Simulation summary

* NaAsS2 in P21/c: r2SCAN B0 19 GPa
* lutetium rhenium carbide (Lu₂ReC₂) in Pnma, no. 62: r2SCAN B0 141 GPa
* CoMnP₂O₇ in P1, no. 1: r²SCAN+U B0 133 GPa
* manganese platinum boride (Mn₂Pt₆B) in Fm3̄m, no. 225: r2SCAN B0 217 GPa
* yttrium gallium aluminum carbide (Y₂GaAlC) in P4/mmm, no. 123: PET-OMat-S (machine-learned potential) B0 88 GPa
* HgH₄TeO₆ in Pna2₁, no. 33: r²SCAN+rVV10 B0 50 GPa
* Ca7Si16O39 in R3: r2SCAN B0 69 GPa
* ytterbium cobalt silicide (YbCo₂Si₂) in I4/mmm, no. 139: r2SCAN B0 141 GPa
* lanthanum zirconate pyrochlore: r²SCAN+rVV10 B0 173 GPa [expt.: bulk modulus 171 GPa (pyrochlore, 298 K, value for fully dense material, ultrasonic pulse-echo)]
* Y-Rh-Au compound Y₄Rh₂Au in R3̄m, no. 166: r2SCAN B0 87 GPa
* praseodymium arsenate in I4₁/amd, no. 141: r2SCAN B0 125 GPa
* Nb-Ru-Cu compound NbRuCu₄ in F4̄3m, no. 216: r2SCAN B0 212 GPa
* BiCuSnS4 in Imma: r2SCAN B0 68 GPa
* barium manganese chromium oxide (BaMnCr₂O₈) in P3̄m1, no. 164: r²SCAN+U B0 62 GPa
* Ca-Ni-Ga compound Ca₂NiGa in R3m, no. 160: r²SCAN+rVV10 B0 31 GPa
* CuIrO4 in I41md: r2SCAN B0 218 GPa
* Cs₂Sb₄O₁₁ in C2/m, no. 12: r2SCAN B0 89 GPa
* magnesium tantalum nitride (Mg₂TaN₃) in C2/c, no. 15: PET-OMAD-S (machine-learned potential) B0 151 GPa
* Ti3S2Se4 in P3m1: rVV10 B0 39 GPa
* Sc₃Se₂S₂ in C2/m, no. 12: r2SCAN B0 67 GPa
* barium manganese germanide (BaMnGe) in P4/nmm, no. 129: r2SCAN B0 30 GPa
* Sr-Ag-Zn compound SrAg₄Zn₂ in I4/mmm, no. 139: r2SCAN B0 73 GPa
* rock-salt PbTe in Fm-3m: r²SCAN+rVV10 B0 45 GPa [expt.: bulk modulus 38.9 GPa (6-coordinated)]
* rhombohedral bismuth: r2SCAN B0 29 GPa [expt.: bulk modulus 31.5 GPa (300 K)]
* cadmium platinum sulfide (CdPtS₃) in R3̄, no. 148: r2SCAN B0 80 GPa
* vanadium diarsenide in C2/m, no. 12: PBEsol B0 135 GPa
* lanthanum gallium nitride (La₃GaN) in Pm3̄m, no. 221: r2SCAN B0 70 GPa
* lithium palladium hydride (Li₂PdH₆) in Fm3̄m, no. 225: r²SCAN+rVV10 B0 33 GPa
* magnesium titanium oxide (MgTi₂O₃) in R3̄m, no. 166: r2SCAN B0 223 GPa
* lanthanum tin bismuth selenide (La₄SnBiSe₂) in P2/m, no. 10: r²SCAN+rVV10 B0 60 GPa
* Ag-In-Sn compound Ag₅InSn₂ in I4/mmm, no. 139: r2SCAN B0 79 GPa
* K7NaSe4 in P-43m: PBEsol B0 18 GPa